Calculated properties

r²SCAN run on BaZrF6 (barium hexafluorozirconate) (R-3m) finished: unit cell volume (hexagonal axes) = 372.5 Å³, number of formula units Z = 3
PBEsol run on Pd3Ni3GeSi5 (P4mm) finished: unit cell volume (Z = 1) = 155.1 Å³
r²SCAN run on Sn2Ni2La (I4/mmm) finished: unit cell volume = 208.2 Å³, number of atoms in the cell = 10, volume per atom = 20.82 Å³
r²SCAN run on SnGa2NiAg2La3 (Cm) finished: unit cell volume = 837.2 Å³, number of formula units Z = 4
r²SCAN run on PbSnSi (P3m1) finished: unit cell volume (12 atoms) = 384.0 Å³, volume per atom = 32.00 Å³
PBEsol run on GaTiO3 (R3c) finished: unit cell volume (hexagonal axes, 30 atoms) = 304.6 Å³, volume per atom = 10.15 Å³
r²SCAN run on Pt3Mo (Pmmn) finished: unit cell volume (8 atoms) = 121.6 Å³
r²SCAN run on Sn2Pb3Se5 (I4/mmm) finished: unit cell volume (Z = 2) = 572.6 Å³
r²SCAN run on Co2PdIrSi2 (P4mm) finished: unit cell volume (6 atoms) = 74.68 Å³, volume per atom = 12.45 Å³
GFN1-xTB (tight binding) run on diamond-cubic germanium (Fd-3m) finished: unit cell volume (8 atoms) = 195.1 Å³
r2SCAN+D3(BJ) run on GaInSSe (R3m) finished: unit cell volume (hexagonal axes, 24 atoms) = 606.6 Å³
PBEsol run on ZnSiAsP (I212121) finished: unit cell volume = 320.0 Å³, number of atoms in the cell = 16
PBEsol run on Ag2B2TeS2Se (C2) finished: unit cell volume = 286.0 Å³, number of formula units Z = 2, volume per atom = 17.87 Å³
r2SCAN+SOC run on Nb3V3IrAu (R3) finished: unit cell volume (hexagonal axes, 24 atoms) = 374.7 Å³, volume per atom = 15.61 Å³
r²SCAN run on ordered Sc0.5Al0.5N (P4/nmm) finished: unit cell volume (8 atoms) = 80.13 Å³, volume per atom = 10.02 Å³
SevenNet-0 (machine-learned potential) run on Rh2O3(II)-type indium(III) oxide finished: unit cell volume (Z = 4) = 257.2 Å³
HSE06 run on AuCoCaSi2 (I-4m2) finished: unit cell volume = 175.2 Å³, number of atoms in the cell = 10
PBE run on MoO2Cl2 (molybdenum(VI) dichloride dioxide) (Fmm2) finished: unit cell volume = 487.6 Å³, number of atoms in the cell = 20, volume per atom = 24.38 Å³
r2SCAN+rVV10 run on KLi2Be3P3 (P63/mmc) finished: unit cell volume = 287.3 Å³, number of formula units Z = 2
r²SCAN run on KHgAs (P63/mmc) finished: unit cell volume (Z = 2) = 179.3 Å³, volume per atom = 29.88 Å³
HSE03 run on ScTeSe (P1) finished: unit cell volume = 145.4 Å³, number of atoms in the cell = 6, volume per atom = 24.24 Å³
r2SCAN+rVV10 run on AgPF6 (silver hexafluorophosphate) (R-3m) finished: unit cell volume (hexagonal axes, Z = 3) = 274.3 Å³
PBEsol run on Fe3Ni2 (I4/mmm) finished: unit cell volume = 108.6 Å³, number of formula units Z = 2
HSE06 run on Zn3CdMgTe5 (Imm2) finished: unit cell volume = 623.0 Å³, number of atoms in the cell = 20
N12 run on TaIrCoAl (R3m) finished: unit cell volume (hexagonal axes) = 167.6 Å³, number of atoms in the cell = 12
r²SCAN run on Ga2Zn2O5 (C2/m) finished: unit cell volume (Z = 16) = 1466 Å³
r²SCAN run on InCuCoSb (P2/m) finished: unit cell volume = 140.7 Å³, number of atoms in the cell = 8
r²SCAN run on Sm2O3 (C2/m) finished: unit cell volume = 450.0 Å³, number of atoms in the cell = 30
r2SCAN+rVV10 run on CaTlRbCl6 (P312) finished: unit cell volume (Z = 1) = 289.2 Å³
r²SCAN run on Si (Ia-3) finished: unit cell volume = 293.3 Å³, number of atoms in the cell = 16
r²SCAN run on ordered PdCd0.5Zn0.5 (I4/mmm) finished: unit cell volume = 123.9 Å³, number of atoms in the cell = 8
PBEsol run on CdHg2Zn2Se5 (R3m) finished: unit cell volume (hexagonal axes) = 780.7 Å³, number of atoms in the cell = 30